YHfSnN3 (C2/m, no. 12) by r²SCAN+rVV10 → cell volume (96 atoms) 1395 Å³, volume per atom 14.53 Å³
Nb2MoCo (P4/mmm) by SevenNet-l3i5 (machine-learned potential) → volume of the unit cell 64.24 Å³, number of atoms in the cell 4
La2YAlN (P4/mmm, no. 123) by r²SCAN+rVV10 → unit cell volume 123.8 Å³, number of atoms in the cell 5, volume per atom 24.77 Å³
ZnRu2O6 (P42/mnm) by DFT-r2SCAN → unit cell volume 191.3 Å³, number of formula units Z 2